Computed values

triclinic Am1 H5 N1 O10 P3 in P-1; r²SCAN+rVV10; site-resolved magnetic moment (Am): 5.47 μ_B
Ba2ZnRhO6 in Fm-3m, at 300 K; DFT (r2SCAN); median mean free path Λ of thermal energy carriers: 12 nm; κ-weighted median phonon speed: 2.8 km s⁻¹; median phonon lifetime (heat-carrying modes): 4.7 ps